Calculated properties

Formula; Space group; Case; Theory; Remark; Result
tetragonal Sc3HfZn4; P4/mmm, No. 123; -; r2SCAN; -; "reflectivity (450 nm) 47 %; reflectivity (550 nm) 52 %; reflectivity (633 nm) 52 %; reflectivity (650 nm) 52 %"
amorphous Si74Mg26 oxynitride with 39% N; -; -; r2SCAN with HSE06's shift; a learned potential made the glass; "calculated optical band gap (Tauc) 5.24 eV; refractive index n at λ = 633 nm 1.726"
NaAuO2; Cmcm; electrons; r2SCAN with spin–orbit coupling; -; "Seebeck coefficient α for a doping density of 1e+18/cm³ at 900 K -716 μV/K; Seebeck coefficient α for a doping density of 1e+19/cm³ at 900 K -519 μV/K; Seebeck coefficient α for a doping density of 1e+20/cm³ at 900 K -323 μV/K; Seebeck coefficient α for a doping density of 1e+21/cm³ at 900 K -149 μV/K"
orthorhombic Ga3Te3I; Pnma, No. 62; -; r2SCAN+rVV10; -; "convex hull distance ΔE_hull 0.0 meV per atom; energy of cohesion 3.05 eV atom⁻¹; ρ 5.31 g/cc; spin-orbit-corrected formation energy per atom -0.457 eV atom⁻¹"